Formula	Space group	System	Method	Result
Ti7Co3Zn2C7	P4/mmm	double counting: fixed, bands: pbesol, kelvin: 600	PBEsol+DMFT at 600 K with a fixed double counting, paramagnetic	PM-state E_gap (DMFT) 0.0 eV; mass enhancement m*/m from DFT+DMFT 1.64; DMFT-calculated electronic heat capacity coefficient per f.u. 36.8 mJ/(mol K²); maximum single-axis long-lived local moment of the paramagnetic phase from DMFT 0.53 μB; largest equal-time local moment along one axis in DMFT 1.52 μB
Fe3Pt4Cu	P4/mmm	-	r2SCAN+DMFT at 600 K with a fixed double counting, paramagnetic	PM-state E_gap (DMFT) 0.0 eV; DMFT instantaneous local magnetic moment 2.793 μB; long-time local moment from DMFT 2.54 μB
Co4Zn	R-3m	double counting: fixed, bands: pbesol, kelvin: 600	PBEsol+DMFT at 600 K with a fixed double counting, paramagnetic	PM-state E_gap (DMFT) 0.0 eV; mass enhancement m*/m from DFT+DMFT 2.05; DMFT-calculated electronic heat capacity coefficient per f.u. 80.9 mJ/(mol K²); maximum single-axis long-lived local moment of the paramagnetic phase from DMFT 0.70 μB; largest equal-time local moment along one axis in DMFT 1.60 μB
Cr2Zn	P-3m1	u: 5.2, double counting: fixed, kelvin: 600	PBEsol+DMFT at 600 K with U = 5.2 eV and a fixed double counting, paramagnetic	PM-state E_gap (DMFT) 0.0 eV; mass enhancement m*/m from DFT+DMFT 1.60; DMFT-calculated electronic heat capacity coefficient per f.u. 4.6 mJ/(mol K²); maximum single-axis long-lived local moment of the paramagnetic phase from DMFT 0.40 μB; largest equal-time local moment along one axis in DMFT 2.26 μB
Ti3OsIr	C2/m	-	r2SCAN+DMFT at 600 K with a fixed double counting, paramagnetic	PM-state E_gap (DMFT) 0.0 eV; mass enhancement m*/m from DFT+DMFT 1.29; DMFT-calculated electronic heat capacity coefficient per f.u. 12.4 mJ/(mol K²); largest equal-time local moment along one axis in DMFT 1.71 μB; maximum single-axis long-lived local moment of the paramagnetic phase from DMFT 0.55 μB
V4MnCo3	Im-3m	double counting: fixed, bands: r2scan, kelvin: 600	r2SCAN+DMFT at 600 K with a fixed double counting, paramagnetic	PM-state E_gap (DMFT) 0.0 eV; maximum single-axis long-lived local moment of the paramagnetic phase from DMFT 0.72 μB; largest equal-time local moment along one axis in DMFT 1.88 μB
MoMnRuIr5	Amm2	double counting: fixed, bands: r2scan, kelvin: 600	r2SCAN+DMFT at 600 K with a fixed double counting, paramagnetic	PM-state E_gap (DMFT) 0.0 eV; long-time local moment from DMFT 1.49 μB; DMFT instantaneous local magnetic moment 2.54 μB
V3Mn4C5	P-3m1	double counting: fixed, bands: r2scan, kelvin: 600	r2SCAN+DMFT at 600 K with a fixed double counting, paramagnetic	PM-state E_gap (DMFT) 0.0 eV; maximum single-axis long-lived local moment of the paramagnetic phase from DMFT 1.46 μB; largest equal-time local moment along one axis in DMFT 2.38 μB